tetragonal intermetallic Ta4Mo [I4/m] was studied in PET-OMat-S (machine-learned potential), where its shear modulus (Hill average) equals 52.61 GPa, its Young's modulus (Hill average) equals 144.9 GPa, its elastic constant C11 equals 265.7 GPa, its elastic constant C12 equals 167.5 GPa, its elastic constant C13 equals 154.8 GPa and its elastic constant C33 equals 285.1 GPa.
Within MACE-MPA-0 (machine-learned potential), PdPtOCl2 [C2/c] (remark: doubtful: it relaxed to a cell whose proportions differ from the given one's by over 8%) is found to have a shear modulus (Hill average) of 7.08 GPa, a Young's modulus (Hill average) of 18.96 GPa, a highest zone-centre vibration of the computed cell of 358.1 cm⁻¹, an energy of mixing from Pd2OCl2 and Pt2OCl2 in the I41/amd structure of -3.293 meV/atom, a Poisson's ratio (Hill average) of 0.340 and a longitudinal speed of sound in a polycrystal of 2.235 km/s.
Within PET-MAD-S 1.6 (machine-learned potential), monoclinic ordered CuAlTe1.5Se0.5 [C2] is found to have a shear modulus (Hill average) of 24.44 GPa, a Young's modulus (Hill average) of 63.92 GPa, a highest zone-centre vibration of the computed cell of 332.4 cm⁻¹, a Poisson's ratio (Hill average) of 0.308, a longitudinal speed of sound in a polycrystal of 4.130 km/s and a transverse speed of sound in a polycrystal of 2.177 km/s.
Au4Cu [I4/mmm] was studied in PET-OMat-S (machine-learned potential), where its shear modulus (Hill average) equals 14.03 GPa, its Young's modulus (Hill average) equals 40.67 GPa, its elastic constant C11 equals 144.5 GPa, its elastic constant C12 equals 123.5 GPa, its elastic constant C13 equals 130.8 GPa and its elastic constant C33 equals 141.7 GPa.
monoclinic AsBiGa4PSb [Pm] was studied in PET-MAD-S 1.6+D3(BJ) (machine-learned potential), where its shear modulus (Hill average) equals 34.08 GPa, its Young's modulus (Hill average) equals 85.29 GPa, its Poisson's ratio (Hill average) equals 0.251, its longitudinal speed of sound in a polycrystal equals 4.182 km/s, its transverse speed of sound in a polycrystal equals 2.410 km/s and its elastic Debye temperature equals 271.3 K.
orthorhombic intermetallic ScTiCo4Ga6 [Amm2] was studied in MACE-MPA-0 (machine-learned potential), where its shear modulus (Hill average) equals 31.45 GPa, its Young's modulus (Hill average) equals 85.77 GPa, its highest zone-centre vibration of the computed cell equals 262.3 cm⁻¹, its energy of mixing from ScCo2Ga3 and TiCo2Ga3 in the Cmcm structure equals 8.878 meV/atom, its Poisson's ratio (Hill average) equals 0.364 and its longitudinal speed of sound in a polycrystal equals 4.513 km/s.
Within PET-OMat-S (machine-learned potential), cubic lithium titanium tantalum oxide Li2Ti3TaO8 [P4332] is found to have a shear modulus (Hill average) of 50.51 GPa, a Young's modulus (Hill average) of 131.6 GPa, an elastic constant C11 of 161.4 GPa, an elastic constant C12 of 86.00 GPa, an elastic constant C44 of 61.45 GPa and a Poisson's ratio (Hill average) of 0.303.